{"compound": "C8H20I4N2Pb", "space_group": "P21/c", "method": "r²SCAN+rVV10", "unit-cell volume (70 atoms) [Å³]": 913.5}
{"compound": "Ga2Zn", "space_group": "No. 12", "method": "HISS+SOC", "unit-cell volume [Å³]": 101.6, "number of formula units Z": 2, "volume per atom [Å³]": 16.94}
{"compound": "La6Pd3ZnSn2", "space_group": "No. 38", "method": "r2SCAN", "unit-cell volume (24 atoms) [Å³]": 684.0}
{"compound": "rhombohedral Sb", "space_group": "R-3m", "method": "PET-OMat-S+D3(BJ) (machine-learned potential)", "unit-cell volume (hexagonal axes, 6 atoms) [Å³]": 180.9}
{"compound": "RhAsTe", "space_group": "P213", "method": "PET-MAD-S 1.6 (machine-learned potential)", "unit-cell volume (Z = 4) [Å³]": 239.0}
{"compound": "PtIn2Se5", "space_group": "No. 141", "method": "r²SCAN+rVV10", "unit-cell volume (128 atoms) [Å³]": 3252, "volume per atom [Å³]": 25.41}
{"compound": "Na5ICl4", "space_group": "No. 166", "method": "r2SCAN", "unit-cell volume (hexagonal axes) [Å³]": 728.1, "number of formula units Z": 3}
{"compound": "NbSi", "space_group": "No. 62", "method": "PBEsol", "unit-cell volume (Z = 4) [Å³]": 121.2}
{"compound": "ScBr2Cl", "space_group": "No. 12", "method": "PET-OMat-S+D3(BJ) (machine-learned potential)", "unit-cell volume (Z = 4) [Å³]": 465.9}
{"compound": "RbAsS2", "space_group": "Cc", "method": "r2SCAN", "unit-cell volume [Å³]": 517.0, "number of formula units Z": 4}
{"compound": "ZrMo3S2Te6", "space_group": "No. 156", "method": "rev-vdW-DF2", "unit-cell volume [Å³]": 286.9, "number of formula units Z": 1}
{"compound": "Sc3Co2Ge3", "space_group": "No. 63", "method": "r2SCAN", "unit-cell volume [Å³]": 527.0, "number of formula units Z": 4, "volume per atom [Å³]": 16.47}
{"compound": "elpasolite Cs2KAlF6", "space_group": "Fm-3m", "method": "PET-OMAD-S (machine-learned potential)", "unit-cell volume [Å³]": 689.1, "number of atoms in the cell": 40, "volume per atom [Å³]": 17.23}
{"compound": "Tm3GeC", "space_group": "No. 63", "method": "r2SCAN", "unit-cell volume [Å³]": 415.0, "number of formula units Z": 4}
{"compound": "antiperovskite Sc3InN", "space_group": "No. 221", "method": "PET-OMat-S (machine-learned potential)", "unit-cell volume [Å³]": 89.48, "number of atoms in the cell": 5}
{"compound": "RbGaAsH", "space_group": "P3m1", "method": "HSE06", "unit-cell volume (4 atoms) [Å³]": 92.28}